| Compound | Symmetry | Functional | Remark | Result |
|---|---|---|---|---|
| rubidium lithium cadmium sulfide (RbLiCdS2) | No. 12 | PET-OMAD-S (machine-learned potential) | - | unit cell volume 505.0 Å³; number of atoms in the cell 20; volume per atom 25.25 Å³ |
| NaLiB2O4 | No. 146 | r2SCAN+rVV10 | - | volume of the conventional unit cell (hexagonal axes, 72 atoms) 689.0 Å³ |
| barium tantalum fluoride (BaTa2F6) | No. 162 | TM | - | unit cell volume 133.6 Å³; number of formula units Z 1 |
| Fe2CoPt2Ni intermetallic | No. 99 | r²SCAN | - | cell volume V 77.62 Å³; number of formula units Z 1 |
| In2B5N6P | R3m | r²SCAN | - | cell volume V (hexagonal axes, Z = 3) 388.8 Å³ |
| YAs | F-43m | HSE06 | - | unit cell volume (Z = 4) 268.7 Å³ |
| magnesium lead sulfide (MgPb4S5) | No. 71 | LDA | - | volume of the unit cell (Z = 2) 471.3 Å³ |
| NH5VSe2O7 | P21/m | r2SCAN+U | - | unit cell volume (32 atoms) 330.2 Å³; volume per atom 10.32 Å³ |
| NdMnSiH | No. 129 | r²SCAN | - | volume of the unit cell 129.8 Å³; number of atoms in the cell 8 |
| CoCuAl4 intermetallic | No. 12 | BEEF-vdW | - | volume of the conventional unit cell 165.5 Å³; number of formula units Z 2 |
| trisodium vanadate | No. 121 | PBEsol | - | unit-cell volume 238.7 Å³; number of atoms in the cell 16; volume per atom 14.92 Å³ |
| Ti5VGa6 | Immm | r²SCAN | - | unit-cell volume 365.3 Å³; number of formula units Z 2; volume per atom 15.22 Å³ |
| inverse Heusler Fe2CoSi | No. 216 | r²SCAN | - | conventional cell volume (Z = 4) 172.0 Å³ |
| Pt2Pd8MgInGe2 | No. 139 | r²SCAN | - | cell volume 448.0 Å³; number of atoms in the cell 28 |
| Rb2TeS | No. 62 | r2SCAN+rVV10 | - | cell volume V 570.6 Å³; number of formula units Z 4 |
| LiTl2CrF6 | Fm-3m | r2SCAN+U | - | cell volume V 554.0 Å³; number of formula units Z 4 |
| Au5Cu intermetallic | No. 189 | r2SCAN+SOC | - | cell volume (Z = 1) 99.23 Å³ |
| Hf3ZrRh2 | P4mm | r²SCAN | - | unit cell volume 112.4 Å³; number of formula units Z 1; volume per atom 18.74 Å³ |
| Magnéli phase V5O9 | No. 2 | vdW-DF3-opt2 | - | cell volume V 278.3 Å³; number of atoms in the cell 28; volume per atom 9.940 Å³ |
| HfZnGa intermetallic | No. 12 | r²SCAN | - | volume of the conventional unit cell 199.0 Å³; number of formula units Z 4; volume per atom 16.58 Å³ |
| LiHg2TlTe2Se2 | No. 5 | r²SCAN | - | volume of the conventional unit cell 503.7 Å³; number of formula units Z 2; volume per atom 31.48 Å³ |
| arsenic(III) iodide | No. 148 | revPBE+D3 | it relaxed far from the starting structure | conventional cell volume (hexagonal axes, 24 atoms) 845.3 Å³ |
| TiCr3C2N2 | No. 12 | HSE06 | - | cell volume (Z = 2) 134.8 Å³; volume per atom 8.426 Å³ |
| Ni4CuSn | C2/m | MACE-MPA-0 (machine-learned potential) | - | unit cell volume (12 atoms) 149.2 Å³; volume per atom 12.44 Å³ |
| thorium nitride chloride | No. 129 | r²SCAN | - | unit cell volume (Z = 2) 117.2 Å³ |
| delafossite cuprous aluminate | No. 166 | vdW-DF-cx | - | conventional cell volume (hexagonal axes, 12 atoms) 120.8 Å³ |
| LaHf4Mo2 intermetallic | No. 143 | r²SCAN | - | unit cell volume 1702 Å³; number of atoms in the cell 77 |
| strontium platinum oxide (SrPtO3) | No. 63 | LDA | - | conventional cell volume 240.2 Å³; number of formula units Z 4 |
| KCuS | P21/m | HSE06 | - | cell volume V (6 atoms) 193.4 Å³ |
| sodium molybdenum indium fluoride (NaMoIn2F6) | No. 225 | SevenNet-0 (machine-learned potential) | - | unit cell volume 681.6 Å³; number of formula units Z 4; volume per atom 17.04 Å³ |
| BeGeAs2 | Pna21 | r²SCAN | - | unit-cell volume 316.3 Å³; number of formula units Z 4 |
| Ba6Mn2PdTe3O18 | No. 71 | r2SCAN+U | - | volume of the unit cell (Z = 2) 842.4 Å³ |